{"formula": "ZnIn2SiN4", "sg": "I-42m, tetragonal", "xc": "DFT (PBEsol)", "remark": "without LO-TO splitting", "highest-frequency Γ mode without LO–TO splitting [cm⁻¹]": 762}
{"formula": "Ta5MoCo4", "sg": "P4/mmm, tetragonal", "xc": "EAM (force field)", "remark": "without LO-TO splitting", "highest-frequency Γ mode without LO–TO splitting [cm⁻¹]": 224}
{"formula": "PbCdO2", "sg": "Pnma", "case": "at 8 GPa", "xc": "DFT (PBEsol)", "remark": "without LO-TO splitting", "highest-frequency Γ mode without LO–TO splitting [cm⁻¹]": 522}
{"formula": "Cs2Ge2S5", "sg": "C2/c", "xc": "r2SCAN+rVV10", "remark": "without LO-TO splitting", "highest-frequency Γ mode without LO–TO splitting [cm⁻¹]": 472}
{"formula": "Na2MgH4", "sg": "I41/acd, tetragonal", "xc": "r2SCAN meta-GGA", "remark": "without LO-TO splitting", "highest-frequency Γ mode without LO–TO splitting [cm⁻¹]": 1555}
{"formula": "CsNbS2", "sg": "P-6m2, hexagonal", "xc": "DFT (PBEsol)", "remark": "without LO-TO splitting", "highest-frequency Γ mode without LO–TO splitting [cm⁻¹]": 399}
{"formula": "CaCd2S3", "sg": "C2/m, monoclinic", "xc": "DFT (PBEsol)", "remark": "without LO-TO splitting", "highest-frequency Γ mode without LO–TO splitting [cm⁻¹]": 276}
{"formula": "Ca(SCN)2·4H2O", "sg": "P3221, trigonal", "xc": "r2SCAN+rVV10", "remark": "without LO-TO splitting", "highest-frequency Γ mode without LO–TO splitting [cm⁻¹]": 3619}
{"formula": "Y2Co(SO4)2(TeO3)2", "sg": "P-1, triclinic", "xc": "r2SCAN+U", "remark": "without LO-TO splitting", "highest-frequency Γ mode without LO–TO splitting [cm⁻¹]": 1140}
{"formula": "PtS", "sg": "P42/m, tetragonal", "case": "ε_biax = -1.5% in the (001) plane", "xc": "SevenNet-l3i5 (machine-learned potential)", "remark": "without LO-TO splitting", "highest-frequency Γ mode without LO–TO splitting [cm⁻¹]": 407}
{"formula": "TaMoRu3Pt3", "sg": "P-6m2, hexagonal", "xc": "DFT (PBEsol)", "remark": "without LO-TO splitting", "highest-frequency Γ mode without LO–TO splitting [cm⁻¹]": 231}
{"formula": "KCu2VSe4", "sg": "Ama2, orthorhombic", "xc": "r2SCAN meta-GGA", "remark": "without LO-TO splitting", "highest-frequency Γ mode without LO–TO splitting [cm⁻¹]": 379}
{"formula": "Hf3RhCu2", "sg": "P4/mmm", "xc": "DFT (PBEsol)", "remark": "without LO-TO splitting", "highest-frequency Γ mode without LO–TO splitting [cm⁻¹]": 153}
{"formula": "YPt3B", "sg": "P4mm, tetragonal", "xc": "DFT (PBEsol)", "remark": "without LO-TO splitting", "highest-frequency Γ mode without LO–TO splitting [cm⁻¹]": 626}
{"formula": "TeCl3", "sg": "Cm", "xc": "PET-MAD-S 1.6+D3(BJ) (machine-learned potential)", "remark": "without LO-TO splitting", "highest-frequency Γ mode without LO–TO splitting [cm⁻¹]": 326}
{"formula": "Ba7Sc6Al2O19", "sg": "P63/mmc, hexagonal", "xc": "r2SCAN meta-GGA", "remark": "has imaginary modes; without LO-TO splitting", "highest-frequency Γ mode without LO–TO splitting [cm⁻¹]": 1012}
{"formula": "FeTiSbO6", "sg": "P42nm", "xc": "r2SCAN+U", "remark": "without LO-TO splitting", "highest-frequency Γ mode without LO–TO splitting [cm⁻¹]": 793}
{"formula": "W2Nb5", "sg": "R-3m, rhombohedral", "xc": "r2SCAN meta-GGA", "remark": "without LO-TO splitting", "highest-frequency Γ mode without LO–TO splitting [cm⁻¹]": 240}
{"formula": "C2N4O4S3", "sg": "C2/c", "case": "at 4.5 GPa", "xc": "r2SCAN+D3(BJ)", "remark": "without LO-TO splitting", "highest-frequency Γ mode without LO–TO splitting [cm⁻¹]": 1566}
{"formula": "NaRhS2", "sg": "P-3m1, trigonal", "case": "uniaxially strained by +2% along [11-20]", "xc": "r2SCAN+D3(BJ)-ATM", "remark": "without LO-TO splitting", "highest-frequency Γ mode without LO–TO splitting [cm⁻¹]": 327}
{"formula": "MgBe4S2Se3", "sg": "Imm2, orthorhombic", "case": "cell parameters taken from CdBe4S2Se3", "xc": "DFT (PBEsol)", "remark": "without LO-TO splitting", "highest-frequency Γ mode without LO–TO splitting [cm⁻¹]": 594}
{"formula": "Ba2Mg2As2O", "sg": "P63/mmc", "xc": "r2SCAN+rVV10", "remark": "without LO-TO splitting", "highest-frequency Γ mode without LO–TO splitting [cm⁻¹]": 581}
{"formula": "TaFe4Cd", "sg": "F-43m", "xc": "MACE-MPA-0 (machine-learned potential)", "remark": "without LO-TO splitting", "highest-frequency Γ mode without LO–TO splitting [cm⁻¹]": 262}
{"formula": "Cd7S2Se2Te3", "sg": "R3m, rhombohedral", "case": "cell parameters taken from Hg7S2Se2Te3", "xc": "PET-OMat-S+D3(BJ) (machine-learned potential)", "remark": "without LO-TO splitting", "highest-frequency Γ mode without LO–TO splitting [cm⁻¹]": 262}
{"formula": "SrBi2O4", "sg": "R-3m, rhombohedral", "xc": "r2SCAN+rVV10", "remark": "without LO-TO splitting", "highest-frequency Γ mode without LO–TO splitting [cm⁻¹]": 696}
{"formula": "Li2CdGeO4", "sg": "Pmn21, orthorhombic", "xc": "r2SCAN meta-GGA", "remark": "without LO-TO splitting", "highest-frequency Γ mode without LO–TO splitting [cm⁻¹]": 773}
{"formula": "La2RuZn3", "sg": "R-3m, rhombohedral", "xc": "DFT (PBEsol)", "remark": "without LO-TO splitting", "highest-frequency Γ mode without LO–TO splitting [cm⁻¹]": 202}
{"formula": "Ba2LaBiO6", "sg": "R-3, rhombohedral", "xc": "r2SCAN meta-GGA", "remark": "without LO-TO splitting", "highest-frequency Γ mode without LO–TO splitting [cm⁻¹]": 648}
{"formula": "FeAlTiO5", "sg": "Cmc21, orthorhombic", "xc": "r2SCAN+U", "remark": "without LO-TO splitting", "highest-frequency Γ mode without LO–TO splitting [cm⁻¹]": 808}
{"formula": "Cs2SnI4Br2", "sg": "C2/m, monoclinic", "xc": "r2SCAN+rVV10", "remark": "has imaginary modes; without LO-TO splitting", "highest-frequency Γ mode without LO–TO splitting [cm⁻¹]": 197}
{"formula": "Ca2RhPt3", "sg": "R-3m, rhombohedral", "case": "+4.5% [1-100]/[0001] shear strain", "xc": "DFT (PBEsol)", "remark": "without LO-TO splitting", "highest-frequency Γ mode without LO–TO splitting [cm⁻¹]": 249}
{"formula": "CaV2O4", "sg": "Fddd, orthorhombic", "xc": "r2SCAN+U", "remark": "without LO-TO splitting", "highest-frequency Γ mode without LO–TO splitting [cm⁻¹]": 668}